According to r2SCAN, RhZn$_5$ [Immm] has a formation energy of -0.26 eV per atom.
At the r2SCAN level, GaInO$_3$ [R$\bar{3}$] shows a formation energy of -1.93 eV per atom.
According to SevenNet-l3i5 (machine-learned potential), Al$_3$Fe$_4$GaGe$_4$ [I4mm] has a formation energy of -0.24 eV per atom.
According to r2SCAN, AgGa3Al3 [P-1] has a formation energy of 0.10 eV per atom.
According to r2SCAN, yttrium ruthenate pyrochlore has a formation energy of -2.46 eV per atom.
At the r2SCAN+rVV10 level, C$_{16}$H$_{10}$HgN$_4$S$_4$ [C2] shows a formation energy of 0.06 eV per atom.
According to r2SCAN+SOC, Nb3Te [Pm-3n] has a formation energy of -0.23 eV per atom.
At the BLYP level, NaLiHSiB3O8 [P21/c] shows a formation energy of -2.43 eV per atom.